Computed values

formula & space group & theory & result \\
\hline
TiMo2Si6 & C222 & DFT (r2SCAN) & volume of the unit cell 243.2 Å³; number of formula units Z 2 \\
Ir3Ga2B & Pmm2 & DFT (PBEsol) & volume of the unit cell (Z = 1) 78.50 Å³ \\
hexagonal Ni2In & P6_3/mmc & DFT (PBEsol) & volume of the unit cell 80.74 Å³; number of formula units Z 2; volume per atom 13.46 Å³ \\
Na3GeTe3 & P2_1/c & r2SCAN+rVV10 & volume of the unit cell 871.4 Å³; number of formula units Z 4 \\
Zn2SSe & P-4m2 & rev-vdW-DF2 & volume of the unit cell (4 atoms) 86.89 Å³; volume per atom 21.72 Å³ \\
TiMoN & P4/nmm & DFT (LDA) & volume of the unit cell 68.05 Å³; number of atoms in the cell 6 \\
Co2IrPd2Si5 & P4mm & DFT (PBEsol) & volume of the unit cell 123.3 Å³; number of atoms in the cell 10 \\
Al2AgCu & P-6m2 & DFT (r2SCAN) & volume of the unit cell (Z = 1) 59.82 Å³ \\